First-principles data

compound  space group  system  theory  Curie temperature by the fit to orders [K]  lab value
NiMnF6  R-3  transition: Curie  r2SCAN+U fit to orders, Monte Carlo  45  Curie temperature = 39 K (ordered VF3 type)